First-principles data

## tetragonal Y4TaN5 in I4
r²SCAN results
shear modulus: 130 GPa
Young's modulus: 309 GPa
Poisson ratio: 0.19
density: 7.36 g/cm³
hydrostatic bulk modulus: 164 GPa
universal anisotropy index: 0.14

## F-43m AlP(110) on F-43m GaP(110)
r2SCAN+rVV10 with dielectric-dependent hybrid r2SCAN band edges results
valence offset (film less substrate): -0.70 eV
measured: the interface of AlP with GaP (zincblende): valence band offset 0.55 eV (GaP's edge is the higher)

## tetragonal Ba4Zr3O10 in I4/mmm, Ca_Ba defect (9-fold site), sublattice concentration 1/8
r²SCAN results
lattice constant a: 4.197 Å
lattice constant c: 29.88 Å
mean distance from the doped site to its 9 nearest neighbours: 2.772 Å
change in volume per atom: -1.624 %

## Rh3Pd2PtO6 in C2/m
PBEsol+DMFT results
largest lasting moment of a d shell in the paramagnet: 0.085 μB
largest instantaneous moment of a d shell: 1.031 μB
mass enhancement of the quasiparticles: 1.135

## cubic Fe3Ge in Pm-3n
r²SCAN results
lowest optical phonon at the zone centre (negative if imaginary): 106.3 cm⁻¹

## monoclinic Y5BiTe5 in C2/m
r2SCAN+rVV10 results
reflectance (450 nm): 32 %
reflectance (550 nm): 27 %
reflectance (633 nm): 24 %
reflectance (650 nm): 23 %

## VIr3(110) (Pm-3m)/RbErO2(10-14) (R-3m)
r2SCAN+rVV10 results
remark: this method failed a lab check: work of separation
work of separation: 1.63 J/m²

## orthorhombic Co2Cu3Pd3 in Pmmn, superlattice with 2/2 periodicity
r²SCAN results
remark: doubtful
density of states within about 0.4 eV of the Fermi level: 0.586 states/eV per atom

## hexagonal Zr6FeSe2 in P-62m
r²SCAN results
site moments (Fe): 1.63 μB

## tetragonal ordered Ba1.5Ca0.5Zn in P4/mmm
r²SCAN results
nearest neighbours (Ba–Zn): 3.47 Å
nearest neighbours (Ca–Ca): 4.11 Å

## PtCoO2(0001) (R-3m)/InGaSb2(100) (P-4m2) [zincblende (110)]
r2SCAN+rVV10 results
shortest distance across: 2.30 Å
interface dipole: 0.77 eV

## monoclinic ordered LiTe0.5S1.5 in P2_1/c
r²SCAN results
electron effective mass: 0.29 electron masses

## C6H14Cl3N2NaO8 in P-1
r2SCAN+rVV10 results
shear modulus: 6.7 GPa
Young's modulus: 18.1 GPa
Poisson ratio: 0.35
density: 1.74 g/cm³
hydrostatic bulk modulus: 19.7 GPa
universal anisotropy index: 4.8

## CsCaCuBr4 in P21/m
r2SCAN+rVV10 shifted to the HSE06 gap results
refractive index at long wavelengths: 1.82
electronic permittivity: 3.32
refractive index at 589 nm: 1.86
birefringence at long wavelengths: 0.038
birefringence at 589 nm: 0.041
Abbe number: 32

## alpha-Zn2V2O7
r²SCAN results
mean linear thermal expansion (100 K): -1.2 ppm/K
mean linear thermal expansion (200 K): 0.4 ppm/K
mean linear thermal expansion (300 K): 1.5 ppm/K
mean linear thermal expansion (400 K): 2.1 ppm/K
mean linear thermal expansion (500 K): 2.5 ppm/K
mean linear thermal expansion (700 K): 2.9 ppm/K

## cubic CaF2 in Fm-3m, under +2.25% shear between [001] and [110]
HSE06+BSE results
binding energy of the lowest direct exciton: 1.313 eV
energy of the lowest bright exciton: 8.370 eV
refractive index at 589 nm with excitons: 1.573
measured: unstrained CaF2 (Fm-3m): exciton binding energy 1 eV (single crystal, from exciton peak to conduction band bottom, spectra accuracy about 0.6 eV, X-ray emission/quantum yield spectra); unstrained CaF2 (fluorite, Fm-3m): refractive index 1.433 (at 589 nm)